Calculated properties

| formula | symmetry | functional | result |
|---|---|---|---|
| LaInGe | Cmcm | r2SCAN meta-GGA | unit cell volume (Z = 4) 309.7 Å³ |
| Cu2MgIn2S5 | I-42d | r2SCAN+rVV10 | unit cell volume (Z = 8) 1699 Å³ |
| BiSb3Te6 | Imm2 | DFT (PBEsol) | unit cell volume 622.0 Å³; number of formula units Z 2 |
| Co2HfSi2 | I4/mmm | PET-OMAD-S (machine-learned potential) | unit cell volume (Z = 2) 129.8 Å³ |
| AgCu5 | Pmmm | MACE-MPA-0 (machine-learned potential) | unit cell volume (Z = 1) 78.51 Å³; volume per atom 13.08 Å³ |
| Ti6Ga2N | P-3m1 | DFT (PBEsol) | unit cell volume (Z = 1) 129.6 Å³ |
| CrRuCl6 | P2/c | r2SCAN+U | unit cell volume 380.3 Å³; number of atoms in the cell 16 |
| Heusler TiRu2Sn | Fm-3m | SCAN | unit cell volume (Z = 4) 240.5 Å³ |
| Ga3Bi3TeSe5 | Cm | MACE-MPA-0 (machine-learned potential) | unit cell volume 678.8 Å³; number of formula units Z 2 |
| Tl3BO3 (thallium(I) orthoborate) | P63/m | HSEsol | unit cell volume 270.9 Å³; number of formula units Z 2 |
| Ba2Ag2S2Se | C2/m | r2SCAN+D4 | unit cell volume (14 atoms) 394.8 Å³ |
| HZnOF | Pmn21 | SevenNet-0 (machine-learned potential) | unit cell volume (Z = 2) 75.91 Å³; volume per atom 9.488 Å³ |
| NaYTl2 | Fm-3m | r2SCAN meta-GGA | unit cell volume 421.0 Å³; number of atoms in the cell 16; volume per atom 26.31 Å³ |
| Fe7Pt8Ni | Cmmm | DFT (PBEsol) | unit cell volume (32 atoms) 426.6 Å³; volume per atom 13.33 Å³ |
| HfNbNi6 | P-6m2 | DFT (PBE) | unit cell volume (Z = 1) 100.8 Å³ |
| wurtzite ZnO | P63mc | DFT (PBEsol) | unit cell volume 47.44 Å³; number of atoms in the cell 4 |